First-principles data

Compound & Space group & Case & Method & Result \\
\hline
orthorhombic Be$_{4}$Te$_{3}$Se & Amm2 & +3% biaxial strain in the (010) plane & HSE06 & theoretical smallest direct gap 2.313 eV; energy relative to the unstrained cell 12.93 meV/atom; mean in-plane stress, positive in tension 3.045 GPa \\
monoclinic Ti$_{4}$Nb$_{2}$Zn$_{3}$C$_{3}$ & C2/c & - & r2SCAN & resistivity times mean free path along worst axis 33.0 ×10⁻¹⁶ Ω m² \\